{"formula": "amorphous W76Zr24", "xc": "DFT-r2SCAN", "remark": "a learned potential made the glass; some cells are partly ordered; not converged", "Seebeck coefficient at 300 K [μV K⁻¹]": 1.0}